Simulation summary

Task: estimate the HSE06 with spin–orbit coupling result for hole-type charge carriers in AlSr3O4F (I4/mcm, tetragonal).
Answer: Seebeck coefficient at 600 K and a carrier concentration of 1e+18 cm⁻³ 760 μV K⁻¹, Seebeck coefficient at 600 K and a carrier concentration of 1e+19 cm⁻³ 562 μV K⁻¹, Seebeck coefficient at 600 K and a carrier concentration of 1e+20 cm⁻³ 364 μV K⁻¹ and Seebeck coefficient at 600 K and a carrier concentration of 1e+21 cm⁻³ 171 μV K⁻¹

Task: estimate the DFT-r2SCAN result for Cu4PdYb (F-43m, cubic).
Answer: electron occupation of the 5d subshell per ytterbium atom 2.3, occupied Yb 5d band center relative to the Fermi level -3.36 eV, electron occupation of the 4f subshell per ytterbium atom 13.7, occupied Yb 4f band center relative to the Fermi level -0.30 eV, electron occupation of the 4d subshell per palladium atom 9.4 and occupied Pd 4d band center relative to the Fermi level -2.67 eV

Task: estimate the rSCAN result for HgB2GeO6 (R-3) (-2.25% biaxial strain in the (11-20) plane).
Answer: reciprocal of the direction-averaged inverse hole effective mass 1.737 m0

Task: estimate the r²SCAN+rVV10 result for a (001)-oriented surface of Al2Ba3As4 (Pnma, orthorhombic) (terminated by As over 2 Al).
Answer: out-of-plane displacement of outer arsenic atoms (positive away from the slab centre) -0.01 Å

Task: estimate the DFT-r2SCAN result for Cu6As (R-3m).
Answer: imaginary part of the dielectric constant due to interband transitions at 3 eV 12 and imaginary part of the dielectric constant due to interband transitions at 5 eV 6.3

Task: estimate the AFQMC on cohesion (with the RPA's size correction) result for AlGeS (R-3m, rhombohedral).
Answer: E_coh (AFQMC) 4.24 eV per atom and correlation fraction of the cohesive energy (E_coh^corr/E_coh) 37.4 %

Task: estimate the RPA, on RPBE's structures result for a (111)-oriented surface of Ru2ThB2 (Fddd, orthorhombic) (sites: 1).
Answer: RPA adsorption energy of H -0.80 eV, RPA adsorption energy of N -1.08 eV and RPA adsorption energy difference ΔE_H* − ΔE_N* 0.28 eV

Task: estimate the r²SCAN+rVV10 result for PuCe2Rb2S6 (C2/m, monoclinic).
Answer: site-resolved magnetic moment (Ce) 0.64 μ_B and site-resolved magnetic moment (Pu) 4.60 μ_B

Task: estimate the DFT-r2SCAN result for V3Ni4As4 (Pm).
Answer: maximum ρλ over the transport axes 61.1 ×10⁻¹⁶ Ω m² and transport spin polarisation -22 %

Task: estimate the DFT-r2SCAN result for Nb9Te2S3 (P21/m).
Answer: Nb–S nearest-neighbor distance 2.47 Å, Nb–Nb nearest-neighbor distance 2.84 Å and Nb–Te nearest-neighbor distance 2.86 Å

Task: estimate the DFT-PBEsol result for In3NAs2 (P3m1, trigonal) (ε = +3% along [0001], all other strain components zero).
Answer: electronic DOS in a window of about ±0.2 eV centered on the Fermi energy 0.155 states/eV per atom, ħω_p (directional average) 1.534 eV, Drude plasma frequency for light polarized in the basal plane 1.717 eV, Drude ħω_p (c-axis component) 1.077 eV, ⟨ρλ⟩ (orientational average) 83.06 10⁻¹⁶ Ω m² and product of resistivity and electron mean free path in the ab plane 66.90 10⁻¹⁶ Ω m²

Task: estimate the DFT-r2SCAN result for Hf2N (P4_2/mnm, tetragonal).
Answer: relative area of the {001} form in the equilibrium morphology 1.4 %

Task: estimate the DFT-PBEsol result for a (100)-oriented surface of Ag3Ti2 (P4/nmm, tetragonal) (thickness t = 8.3 Å) (remark: doubtful).
Answer: surface energy per unit area 1.85 J m⁻²

Task: estimate the r²SCAN with HSE06 band edges result for a vacant Cu site (Va_Cu) in AlZn2CuS4 (I-42m, tetragonal) (growth conditions giving the lowest defect formation energy).
Answer: defect formation enthalpy with the Fermi energy at midgap -0.27 eV

Q: What does DFT-r2SCAN give for crystalline HfTaC2 on top of a-HfO2, with 7 interfacial O atoms per nm² (remark: a learned potential made the glass)?
A: The vacuum WF of the gate electrode with the dielectric removed is 5.075 eV.

Q: What does DFT-r2SCAN give for GaCuCl4 (I-4, tetragonal) ((001) plane strained biaxially by -2%)?
A: The static εr is 4.9.